Calculated properties

Q: What does PBE+D3(BJ) give for orthorhombic InB3N4 in Pmm2?
A: The cell volume is 89.40 Å³ and the number of formula units Z is 1.

Task: estimate the r2SCAN meta-GGA result for Sr3SeO6 in R-3.
Answer: cell volume (hexagonal axes, 30 atoms) 415.2 Å³ and volume per atom 13.84 Å³

Q: What does r2SCAN meta-GGA give for tetragonal UAg2Si2 in I4/mmm?
A: The cell volume (Z = 2) is 187.4 Å³.

Task: estimate the PBEsol+D3 result for berndtite (tin disulfide) in P-3m1.
Answer: volume of the conventional unit cell 65.15 Å³ and number of atoms in the cell 3